Computed values

[r²SCAN+rVV10] CoTaS₄ in Pmn2₁, orthorhombic: hole mass (along a) = 1.2 m_e, hole mass (along b) = 1.3 m_e, hole mass (along c) = 2.3 m_e
[r²SCAN] Ca4NH5 in Immm: hole mass (along a) = 4.9 m_e, hole mass (along b) = 10 m_e